Simulation summary

Sc2Se3O10 (P2_1/c), Cl_O, site multiplicity 4, Wyckoff letter e, coordinates 0.23 0.53 0.48 / r2SCAN with HSE06 band edges / PL FWHM (300 K, electron capture, initial charge +1) 0.80 eV
wolframite-type MgMoO4 (P2/c), Cl on O's site, site 4g at 0.28 0.39 0.06 / r2SCAN with HSE06 band edges (remark: further charges may be stable) / PL band width W(300 K) for hole capture by the 0 state 0.62 eV
Nd4Na5Si4O16F (I-4), S_F / r2SCAN with HSE06 band edges (remark: further charges may be stable) / PL FWHM (300 K, electron capture, initial charge 0) 0.74 eV
brannerite-type V2ZnO6, F_O, Wyckoff site 4i, x = 0.35, y = 0, z = 0.89 / DFT-HSE06 / PL band width W(300 K) for hole capture by the 0 state 0.68 eV